## Li2CrTiSe4 in P2/m, no. 10
r2SCAN results
(ρλ)_max (worst transport axis): 512 ×10⁻¹⁶ Ω m²
current spin polarization: 100 %

## NiPt6Al2 in Fmmm, no. 69
r2SCAN results
(ρλ)_max (worst transport axis): 25.6 ×10⁻¹⁶ Ω m²

## LaPt5Sn2 in Immm, no. 71
r2SCAN results
(ρλ)_max (worst transport axis): 18.8 ×10⁻¹⁶ Ω m²

## LaPt3Al6 in P21/m, no. 11
r2SCAN results
(ρλ)_max (worst transport axis): 52.3 ×10⁻¹⁶ Ω m²

## Sc3FeAl3Ge2 in P-62m, no. 189
r2SCAN results
(ρλ)_max (worst transport axis): 191 ×10⁻¹⁶ Ω m²

## Mg4Zn2In in R-3m, no. 166
r2SCAN results
(ρλ)_max (worst transport axis): 11.6 ×10⁻¹⁶ Ω m²

## PdCd2In in P63/mmc, no. 194
r2SCAN results
(ρλ)_max (worst transport axis): 21.8 ×10⁻¹⁶ Ω m²

## HfTaAlC in P-6m2, no. 187
r2SCAN results
(ρλ)_max (worst transport axis): 21.2 ×10⁻¹⁶ Ω m²